Calculated properties

[DFT-r2SCAN] HfCoRhPt (space group Pmmm): sizes of spin moments (with spin-orbit coupling, Co) = 1.78 μB, sizes of spin moments (with spin-orbit coupling, Rh) = 0.28 μB, net spin moment (with spin-orbit coupling) = 1.72 μB per formula unit
[DFT-r2SCAN] Ac2NpPuN6 (space group P2_1/c): sizes of spin moments (with spin-orbit coupling, Np) = 0.97 μB, sizes of spin moments (with spin-orbit coupling, Pu) = 1.85 μB, net spin moment (with spin-orbit coupling) = 0.91 μB per formula unit
[r²SCAN+U] NaMn2AcF8 (space group I-4): sizes of spin moments (with spin-orbit coupling, Mn) = 4.18 μB
[DFT-r2SCAN] Y5NpN6 (space group C2/m): sizes of spin moments (with spin-orbit coupling, Np) = 2.47 μB
[DFT-r2SCAN] Co4PdPt4 (space group I4/mmm): sizes of spin moments (with spin-orbit coupling, Co) = 2.16 μB, sizes of spin moments (with spin-orbit coupling, Pd) = 0.22 μB, sizes of spin moments (with spin-orbit coupling, Pt) = 0.31 μB, net spin moment (with spin-orbit coupling) = 9.56 μB per formula unit
[DFT-r2SCAN] Hf2FeCo2IrAl2 (space group P-4m2): sizes of spin moments (with spin-orbit coupling, Fe) = 1.10 μB
[DFT-r2SCAN] YbYV2O8 (space group I-4m2): sizes of spin moments (with spin-orbit coupling, Yb) = 0.88 μB
[DFT-r2SCAN] TiMnPt2Ga2 (space group P-3m1): sizes of spin moments (with spin-orbit coupling, Ti) = 0.83 μB, sizes of spin moments (with spin-orbit coupling, Mn) = 3.80 μB, net spin moment (with spin-orbit coupling) = 2.75 μB per formula unit
[r²SCAN+U] CaNpO4 (space group C2/m): sizes of spin moments (with spin-orbit coupling, Np) = 0.90 μB, net spin moment (with spin-orbit coupling) = 0.93 μB per formula unit
[DFT-r2SCAN] MnAu14In (space group Amm2): sizes of spin moments (with spin-orbit coupling, Mn) = 4.32 μB
[r²SCAN+rVV10] Ba2YMnTe5 (space group Cmc21): sizes of spin moments (with spin-orbit coupling, Mn) = 4.09 μB, net spin moment (with spin-orbit coupling) = 4.08 μB per formula unit
[DFT-r2SCAN] Na2CeNpS4 (space group P2/m): sizes of spin moments (with spin-orbit coupling, Ce) = 0.98 μB, sizes of spin moments (with spin-orbit coupling, Np) = 3.48 μB
[DFT-r2SCAN] SnNbF6 (space group C2/m): sizes of spin moments (with spin-orbit coupling, Nb) = 0.49 μB, net spin moment (with spin-orbit coupling) = 1.00 μB per formula unit
[DFT-r2SCAN] CoZnSb (space group Pnma): sizes of spin moments (with spin-orbit coupling, Co) = 0.79 μB
[r²SCAN+rVV10] K2MnU2Se6 (space group C2/m): sizes of spin moments (with spin-orbit coupling, Mn) = 4.44 μB, sizes of spin moments (with spin-orbit coupling, U) = 1.92 μB, net spin moment (with spin-orbit coupling) = 8.78 μB per formula unit
[DFT-r2SCAN] Li4ZnNpO6 (space group C2): sizes of spin moments (with spin-orbit coupling, Np) = 0.94 μB, net spin moment (with spin-orbit coupling) = 0.95 μB per formula unit
[DFT-r2SCAN] Ni5Pt2 (space group C2/m): sizes of spin moments (with spin-orbit coupling, Ni) = 0.84 μB, sizes of spin moments (with spin-orbit coupling, Pt) = 0.34 μB, net spin moment (with spin-orbit coupling) = 4.49 μB per formula unit
[DFT-r2SCAN] Sr2AmVO6 (space group Fm-3m): sizes of spin moments (with spin-orbit coupling, Am) = 4.53 μB, sizes of spin moments (with spin-orbit coupling, V) = 0.59 μB, net spin moment (with spin-orbit coupling) = 5.81 μB per formula unit
[r²SCAN+U] CsK2PuBr6 (space group P2_1/c): sizes of spin moments (with spin-orbit coupling, Pu) = 4.64 μB, net spin moment (with spin-orbit coupling) = 4.85 μB per formula unit
[r²SCAN+rVV10] LiNpCl5 (space group C2/c): sizes of spin moments (with spin-orbit coupling, Np) = 2.70 μB, net spin moment (with spin-orbit coupling) = 2.87 μB per formula unit
[r²SCAN+U] MnPuO4(OH)2 (space group Cm): sizes of spin moments (with spin-orbit coupling, Mn) = 3.24 μB, sizes of spin moments (with spin-orbit coupling, Pu) = 1.12 μB, net spin moment (with spin-orbit coupling) = 4.92 μB per formula unit
[DFT-r2SCAN] LiOsO3 (space group R-3c): sizes of spin moments (with spin-orbit coupling, Os) = 0.98 μB
[r²SCAN+rVV10] Na6MnTe4 (space group P6_3mc): sizes of spin moments (with spin-orbit coupling, Mn) = 4.32 μB
[r²SCAN+rVV10] Rb2PbPuSe4 (space group P2/m): sizes of spin moments (with spin-orbit coupling, Pu) = 4.03 μB